Simulation summary

Compound; Symmetry; Case; Functional; Result
Hf₂Sc₂O₇; Amm2; -; r²SCAN with independent particles and HSE06's gap, at 589 nm; 589 nm refractive index 2.10
KAg2NbS4; I-42m; gap: own, wavelength: 589, thickness: 500; PBE with independent particles and PBE's gap, at 589 nm; "589 nm refractive index 2.83; Δn at 589 nm 1.071"
In₂LiP₂; R3̄m; gap: own, wavelength: 589, thickness: 500; r²SCAN with independent particles and r²SCAN's gap, at 589 nm; "589 nm refractive index 4.11; Δn at 589 nm 0.709"
LiNa₃K₂Sb₂; P4̄m2; gap: HSE06, wavelength: 589, thickness: 500; r²SCAN with independent particles and HSE06's gap, at 589 nm; "589 nm refractive index 3.29; Δn at 589 nm 0.006"
RbHf2AsS3; Cm; gap: HSE06, wavelength: 589, thickness: 500; r²SCAN+rVV10 with independent particles and HSE06's gap, at 589 nm; "589 nm refractive index 4.00; Δn at 589 nm 1.760"